Computed values

compound; theory; remark; S_vib(300 K) [k_B per atom]; vibrational zero-point energy [meV atom⁻¹]
amorphous SnInGaSiOx (Sn:In:Ga:Si = 35:26:24:15); r²SCAN+rVV10; a learned potential made the glass; 2.31; 73.3
amorphous Al-Si-B-O-N (cation ratio Al:Si:B = 49:33:18, N/(N+O) = 0.39); r²SCAN+rVV10; a learned potential made the glass; 1.44; 105
amorphous Si0.837C0.163:H (8 at.% H, 2.190 g/cm3); r²SCAN+rVV10; a learned potential made the glass; 2.06; 80.4
amorphous As–Te–Se (15 at.% As, 34 at.% Te and 51 at.% Se); r²SCAN+rVV10; a learned potential made the glass; 5.56; 21.8
amorphous B–C (38 at.% B and 62 at.% C, 3.042 g/cm3); r²SCAN+rVV10; "a learned potential made the glass; the glass is under strong stress"; 0.600; 152
amorphous NiB (atomic ratio Ni:B = 60:40); r²SCAN; a learned potential made the glass; 2.56; 60.6
amorphous Al-Hf-Si-O-N (cation ratio Al:Hf:Si = 52:32:16, N/(N+O) = 0.1); r²SCAN+rVV10; a learned potential made the glass; 1.88; 85.5
amorphous SiC4 (3.013 g/cm3); r²SCAN+rVV10; a learned potential made the glass; 0.817; 140
amorphous Si89Ca11 oxide; r²SCAN+rVV10; a learned potential made the glass; 1.78; 101
amorphous Ni56Si23Mo21; r²SCAN; a learned potential made the glass; 3.38; 40.7
amorphous Si–Se (22 at.% Si and 78 at.% Se); r²SCAN+rVV10; a learned potential made the glass; 4.59; 34.7
amorphous Si51B32Ge17 oxide; r²SCAN+rVV10; "a learned potential made the glass; the cells have voids"; 1.80; 108
amorphous Si32Ge29Se39; r²SCAN+rVV10; a learned potential made the glass; 3.90; 38.8
amorphous TaBaZrGeOx (Ta:Ba:Zr:Ge = 62:15:13:10); r²SCAN+rVV10; a learned potential made the glass; 2.54; 69.5
amorphous Zr48Al32Hf20 oxide; r²SCAN+rVV10; a learned potential made the glass; 2.09; 74.5
amorphous As40Ge18Se42; r²SCAN+rVV10; a learned potential made the glass; 4.73; 28.2